Calculated properties

Ta-Cu-Co compound TaCuCo4 (F-43m) | DFT-r2SCAN | lowest optical phonon frequency at Γ (imaginary shown as negative) 92.17 cm^-1
Rb3AcPu2S6 (C2/m) | r²SCAN+rVV10 | average volume per atom 29.8 Å3/atom
Rb2La2IrO7 (R-3c) | DFT-r2SCAN | hole effective mass mh* in the (001) plane 5.9 mₑ
Mn2PdAu2 (C2/m) | r²SCAN + SOC | μ_orb of Pd (spins ∥ b) 0.003 μ_B | μ_orb of Au (spins ∥ b) 0.011 μ_B
GeGaAsS (P3m1) | PET-OMAD-S+D3(BJ) (machine-learned potential) | lowest optical phonon frequency at Γ (imaginary shown as negative) 55.10 cm^-1
Hf0.952Mo0.048S2 (P-3m1), random alloy | r²SCAN+rVV10 | alloy formation energy relative to the end members 11.4 meV per atom | symmetric Margules parameter W 0.757 eV per shared site | net spin magnetic moment per atom 0.03 Bohr magnetons per atom | theoretical density 5.95 g/cm3 | volume expansion relative to Vegard's rule 0.3 %
Sr2SnO4 (P42/ncm), (001) surface, ending in 2 O over 2 Sr | DFT-r2SCAN | surface energy per unit area 0.84 J/m²
Co-Pt-Cu compound CoPtCu (P4/nmm) | DFT-r2SCAN | color coordinate L* 86 | CIELAB a* -1 | yellowness (b*) 4 | CIELAB chroma 4